We ran r²SCAN on AlAg2Sr [R3m, No. 160] (in the unit cell of SrAg2Zn) and found that its basal-plane resistivity scaling figure of merit (ρ0λ) is 9.620 10⁻¹⁶ Ω m² and its (ρλ)_c is 44.24 10⁻¹⁶ Ω m².
When BaPtP [P-6m2] is calculated with r²SCAN, the basal-plane resistivity scaling figure of merit (ρ0λ) is 12.15 10⁻¹⁶ Ω m² and the (ρλ)_c is 120.0 10⁻¹⁶ Ω m².
When Ag2CuZr [I-4m2, No. 119] is calculated with r²SCAN, the basal-plane resistivity scaling figure of merit (ρ0λ) is 10.30 10⁻¹⁶ Ω m² and the (ρλ)_c is 10.04 10⁻¹⁶ Ω m².
When Ti2AlN [R3m] is calculated with r²SCAN, the basal-plane resistivity scaling figure of merit (ρ0λ) is 12.66 10⁻¹⁶ Ω m², the (ρλ)_c is 18.71 10⁻¹⁶ Ω m² and the ΔE (vs. P63/mmc phase) is 26.27 meV atom⁻¹.
When ZrAl2Si [I4/mmm] is calculated with TM, the basal-plane resistivity scaling figure of merit (ρ0λ) is 14.06 10⁻¹⁶ Ω m² and the (ρλ)_c is 10.46 10⁻¹⁶ Ω m².
When CuAs [P-3m1, No. 164] is calculated with PBEsol, the basal-plane resistivity scaling figure of merit (ρ0λ) is 9.354 10⁻¹⁶ Ω m² and the (ρλ)_c is 17.90 10⁻¹⁶ Ω m².